[GAM] cubic V₃RuN (Pm3̄m, #221): average DOS within approximately ±0.2 eV of the Fermi level = 0.906 states/eV per atom
[r²SCAN+rVV10] Sb(0001) on TiO2(101) (anatase structure) (remark: this method failed a lab check: a work of adhesion's change between two substrates): work of separation = 0.340 J/m^2, W_adh (upper limit 2 × metal surface energy) = 0.337 J/m^2, Young contact angle θY = 83.1 degrees
[DFT-r2SCAN] orthorhombic BaTeF₆ (Fdd2, #43): electron effective mass = 4.80 mₑ
[DFT-r2SCAN] cubic Ba₂MgMoO₆ (Fm3̄m, #225): energy separation between the two highest valence bands = 0.00 eV
[DFT-r2SCAN] tetragonal Ni₁₁CuSn₂Te₂Se₂ (P4mm, #99) (remark: the magnetic order is undecided): maximum magnetic moment on an individual atom = 0.27 μ_B, spontaneous magnetization = 0.05 T, absolute spin polarisation at the Fermi level = 0.00 %, energy of the lowest non-ferromagnetic order relative to the ferromagnetic state = -0.2 meV per magnetic atom
[HSE06+D3(BJ)] triclinic C₃₂H₃₄N₂O₂S₂ (P1̄, #2) (remark: doubtful: it includes the strain energy of another functional's geometry): heat of formation = -0.1 eV/atom
[r²SCAN+rVV10] monoclinic C₈H₁₅NO₆ (P2₁, #4): H–O nearest-neighbor distance = 0.98 Å, H–N nearest-neighbor distance = 1.02 Å, C–H nearest-neighbor distance = 1.09 Å, C–O nearest-neighbor distance = 1.24 Å
[DFT-r2SCAN] rhombohedral NdZnPO (R3̄m, #166): electronic dielectric constant = 7.84, ε0 − ε∞ = 10.1, refractive index n = 2.80, birefringence δ = 0.172, electronic zero-frequency reflectivity R(0) = 0.224, electronic polarisability = 11.8 Å³ per formula unit
[DFT-HSE06] monoclinic Sr₃RuO₅ (C2/c, #15): total magnetic moment per atom = 0.0 Bohr magnetons per atom
[DFT-r2SCAN] tetragonal RbNi(CN)₂Cl (I4/mmm, #139): band-gap shift per unit pressure = -120 meV/GPa, computed volume deformation potential of the band gap aV = 3.27 eV, computed rate of change of the minimum vertical gap with the natural logarithm of volume = 2.57 eV, relative change in magnetic moment per unit volumetric strain, (dM/M)/(dV/V) = 0.04, incompressibility K = 27.3 GPa
[DFT-r2SCAN] orthorhombic CsAlTe₂ (Ama2, #40) (remark: doubtful): mh* (harmonic average over directions) = 1.498 mₑ
[DFT-r2SCAN] orthorhombic SrNiGa₃ (Cmcm, #63): Ni–Ga nearest-neighbor distance = 2.41 Å, Sr–Ga nearest-neighbor distance = 3.14 Å
[r²SCAN+rVV10] amorphous SiTeSe (atomic ratio Si:Te:Se = 29:31:40) (remark: a learned potential made the glass): vibrational specific heat (harmonic, T = 100 K) = 0.195 kJ/(kg K), vibrational specific heat (harmonic, T = 150 K) = 0.235 kJ/(kg K), vibrational specific heat (harmonic, T = 200 K) = 0.260 kJ/(kg K), vibrational specific heat (harmonic, T = 250 K) = 0.276 kJ/(kg K), vibrational specific heat (harmonic, T = 300 K) = 0.286 kJ/(kg K), vibrational specific heat (harmonic, T = 400 K) = 0.297 kJ/(kg K)
[r²SCAN with HSE06 band edges] type-II clathrate Ge (Fd-3m), In on Ge's site, site 96g at 0.07 0.07 0.37: E_ZPL (electron capture, initial charge 0) = 0.81 eV, relaxation energy for electron capture in charge state 0 = 0.10 eV, average phonon energy ⟨ħω⟩ for electron trapping at a defect of charge 0 = 22 meV, lower-bound Huang-Rhys factor for capture of an electron by the defect with charge 0 = 4.4, classical ΔEb for nonradiative electron capture at charge 0 = 1.31 eV, PL peak position for radiative electron capture by the 0 charge state = 0.71 eV
[DFT-r2SCAN] GeTa2O6 (Cc): main component Vzz of the EFG tensor at Ge = -16.7 ×10²¹ V/m², EFG asymmetry (Ge) = 0.27, magnitude of e²qQ/h at the Ge site = 79.1 MHz, highest zero-field quadrupole resonance frequency of the Ge nuclei = 13.1 MHz
[r²SCAN+rVV10] amorphous Hf₁₃.₈Al₁₂Si₉.₅O₆₄.₇ (remark: a learned potential made the glass): vibrational specific heat (harmonic, T = 100 K) = 0.150 kJ/(kg K), vibrational specific heat (harmonic, T = 150 K) = 0.236 kJ/(kg K), vibrational specific heat (harmonic, T = 200 K) = 0.308 kJ/(kg K), vibrational specific heat (harmonic, T = 250 K) = 0.365 kJ/(kg K), vibrational specific heat (harmonic, T = 300 K) = 0.411 kJ/(kg K), vibrational specific heat (harmonic, T = 400 K) = 0.474 kJ/(kg K)